First-principles data

Calculations on orthorhombic Rh₂CuIn₃ (Cmmm) with r2SCAN-L yield a unit cell volume of 203.3 Å³ and a number of formula units Z of 2.
Calculations on ZrMoSe3Te (P3m1) with rVV10 yield a unit cell volume (Z = 1) of 147.8 Å³.
With r2SCAN+D3(BJ), we obtain for monoclinic ordered HfS₁.₇₅Se₀.₂₅ (Cm) a unit cell volume (24 atoms) of 546.2 Å³.
Calculations on tetragonal Ca₂La₄Mn₂ON (I4/mmm) with DFT (r2SCAN) yield a unit cell volume of 510.0 Å³ and a number of atoms in the cell of 20.
Calculations on monoclinic AgAl (Pm) with DFT (LDA) yield a unit cell volume of 125.9 Å³ and a number of atoms in the cell of 8.
With DFT (r2SCAN), we obtain for orthorhombic CaNiRu₂B₂ (Cmmm) a unit cell volume (Z = 2) of 148.7 Å³ and a volume per atom of 12.39 Å³.
With DFT (r2SCAN), we obtain for tetragonal ZrVSi (P4/nmm) a unit cell volume of 97.86 Å³ and a number of formula units Z of 2.
With DFT (r2SCAN), we obtain for tetragonal ZrFeSi (P4/nmm) a unit cell volume of 93.78 Å³ and a number of atoms in the cell of 6.